{"compound": "Ti2TcGa", "space_group": "P4/mmm", "method": "r²SCAN", "colour CIELAB (L*)": 80, "colour CIELAB (a*)": -2, "colour CIELAB (b*)": 1, "colour CIELAB (C*)": 2}
{"compound": "monoclinic BaBiAs₂", "space_group": "C2/m", "method": "r2SCAN+rVV10", "colour CIELAB (L*)": 73, "colour CIELAB (a*)": -1, "colour CIELAB (b*)": 2, "colour CIELAB (C*)": 2}
{"compound": "rhombohedral SbAs", "space_group": "R-3m", "method": "r2SCAN+rVV10", "colour CIELAB (L*)": 82, "colour CIELAB (a*)": 2, "colour CIELAB (b*)": -5, "colour CIELAB (C*)": 5}
{"compound": "Ni5AuAl4", "space_group": "P4/mmm", "method": "r²SCAN", "colour CIELAB (L*)": 75, "colour CIELAB (a*)": 4, "colour CIELAB (b*)": 5, "colour CIELAB (C*)": 7}
{"compound": "Fe2P-type Pd₂Ge", "method": "r²SCAN", "colour CIELAB (L*)": 81, "colour CIELAB (a*)": -5, "colour CIELAB (b*)": 3, "colour CIELAB (C*)": 5}
{"compound": "tetragonal FeNiAl₂", "space_group": "P4/mmm", "method": "r²SCAN", "colour CIELAB (L*)": 77, "colour CIELAB (a*)": -1, "colour CIELAB (b*)": 13, "colour CIELAB (C*)": 13}
{"compound": "rhombohedral Zn₃Ga₃Al", "space_group": "R-3", "method": "r²SCAN", "colour CIELAB (L*)": 96, "colour CIELAB (a*)": 0.00, "colour CIELAB (b*)": -1, "colour CIELAB (C*)": 1}
{"compound": "HfAgAu6", "space_group": "C2/m", "method": "r²SCAN", "colour CIELAB (L*)": 78, "colour CIELAB (a*)": 1, "colour CIELAB (b*)": 1, "colour CIELAB (C*)": 1}